We ran DFT (r2SCAN) on MgRhSi (P4/nmm) and found that its absorptive part of the interband relative permittivity at 3 eV is 8.4 and its absorptive part of the interband relative permittivity at 5 eV is 7.5.
When La2NiPt3Ga4 (P-4m2) is calculated with DFT (r2SCAN), the absorptive part of the interband relative permittivity at 0.5 eV is 80, the absorptive part of the interband relative permittivity at 0.75 eV is 53, the absorptive part of the interband relative permittivity at 1 eV is 40, the absorptive part of the interband relative permittivity at 1.25 eV is 20, the absorptive part of the interband relative permittivity at 1.5 eV is 17 and the absorptive part of the interband relative permittivity at 2 eV is 15.
When Sc3Ni2PdGa3 (P-62m) is calculated with DFT (r2SCAN), the absorptive part of the interband relative permittivity at 3 eV is 14 and the absorptive part of the interband relative permittivity at 5 eV is 7.8.
We ran DFT (r2SCAN) on CrB-type CaSi (Cmcm) and found that its absorptive part of the interband relative permittivity at 3 eV is 11 and its absorptive part of the interband relative permittivity at 5 eV is 7.1.
When CaCuZn4 (Pmma) is calculated with DFT (r2SCAN), the absorptive part of the interband relative permittivity at 0.5 eV is 100, the absorptive part of the interband relative permittivity at 0.75 eV is 59, the absorptive part of the interband relative permittivity at 1 eV is 37, the absorptive part of the interband relative permittivity at 1.25 eV is 28, the absorptive part of the interband relative permittivity at 1.5 eV is 21 and the absorptive part of the interband relative permittivity at 2 eV is 15.
We ran DFT (r2SCAN) on Mg2Au3Ga2 (C2/m) and found that its absorptive part of the interband relative permittivity at 0.5 eV is 48, its absorptive part of the interband relative permittivity at 0.75 eV is 52, its absorptive part of the interband relative permittivity at 1 eV is 49, its absorptive part of the interband relative permittivity at 1.25 eV is 28, its absorptive part of the interband relative permittivity at 1.5 eV is 19 and its absorptive part of the interband relative permittivity at 2 eV is 20.
When Tb2Al3Si2 (C2/m) is calculated with DFT (r2SCAN), the absorptive part of the interband relative permittivity at 3 eV is 21 and the absorptive part of the interband relative permittivity at 5 eV is 8.8.
When Y4PdS3 (Cmmm) is calculated with DFT (r2SCAN), the absorptive part of the interband relative permittivity at 0.5 eV is 41, the absorptive part of the interband relative permittivity at 0.75 eV is 33, the absorptive part of the interband relative permittivity at 1 eV is 25, the absorptive part of the interband relative permittivity at 1.25 eV is 17, the absorptive part of the interband relative permittivity at 1.5 eV is 11 and the absorptive part of the interband relative permittivity at 2 eV is 9.1.